Computed values

cubic ordered Mg0.25Zn0.75O (P-43m) by DFT-r2SCAN -> volume of the unit cell 94.36 Å³, number of atoms in the cell 8
cubic intermetallic PtCu2 (Fm-3m) by PET-OMAD-S (machine-learned potential) -> volume of the unit cell (12 atoms) 186.9 Å³
monoclinic Sn3GaAl2Ag2Ba2 (C2) by DFT-r2SCAN -> volume of the unit cell (20 atoms) 521.1 Å³
tetragonal calcium scandium silver oxide (Ca2ScAgO4) (P4/mmm) by DFT-PBEsol -> volume of the unit cell (8 atoms) 126.5 Å³